{"formula": "Cd3TeO6", "sg": "P21/c", "xc": "r2SCAN", "volume [Å³/atom]": 12.6}
{"formula": "trigonal ordered Sn₀.₂₅Si₀.₇₅", "sg": "No. 156", "case": "under an applied pressure of 4 GPa", "xc": "SCAN", "volume [Å³/atom]": 22.3}
{"formula": "rhombohedral MgMnIn₄S₈", "sg": "No. 160", "xc": "r2SCAN", "volume [Å³/atom]": 22.4}
{"formula": "orthorhombic Sc₄TaP₅", "sg": "No. 71", "xc": "PBEsol", "volume [Å³/atom]": 17.4}